Calculated properties

P3SSc6Se2 (space group No. 12) by r2SCAN meta-GGA -> interband ε2 at 0.5 eV 4.4, interband ε2 at 0.75 eV 1.6, interband ε2 at 1 eV 5.0, interband ε2 at 1.25 eV 5.2, interband ε2 at 1.5 eV 3.2, interband ε2 at 2 eV 4.7
Cs2PuS3 (space group No. 11) by r2SCAN+rVV10 -> energy above the hull (EAH) 0.0 meV atom⁻¹, E_coh 4.11 eV per atom, crystallographic density Dx 5.22 g/cm3, E_form (SOC) -1.708 eV per atom
ZrO2 (space group Pca21), Cu on Zr's site by r2SCAN with HSE06 band edges (remark: further charges may be stable) -> (3+/1+) transition level above the valence band 0.84 eV, (3+/1+) transition level below the conduction band 4.65 eV, (1+/1-) transition level above the valence band 1.15 eV, (1+/1-) transition level below the conduction band 4.35 eV, (1-/2-) double acceptor level above the valence band 1.91 eV, (1-/2-) double acceptor level below the conduction band 3.58 eV
Fr2PBr5 (space group I4mm) by r2SCAN+rVV10 shifted to the HSE06 gap -> refractive index at 589 nm (E ⊥ c) 2.18, refractive index along the c axis at 589 nm 1.87